First-principles data

According to r²SCAN+SOC, CuNiO2 (R-3m) has a DOS within ~0.2 eV of EF of 0.453 states/eV per atom, a maximum local spin moment of 1.076 μ_B and a maximum absolute site-resolved orbital moment m_orb of 0.047 μ_B.

According to r²SCAN, HfRuCoAl (F-43m, cubic) (remark: doubtful) has a DOS within ~0.2 eV of EF of 0.058 states/eV per atom.

At the HSE level, Zr2Ti4GeAs2 (Amm2, orthorhombic) ((001) plane strained biaxially by +3%) shows a DOS within ~0.2 eV of EF of 0.277 states/eV per atom.

At the SOGGA level, a (110)-oriented film of NbAu2Ag (about 8 Å thick, with lithium in place of the outermost silver) (remark: doubtful) shows a DOS within ~0.2 eV of EF of 0.895 states/eV per atom.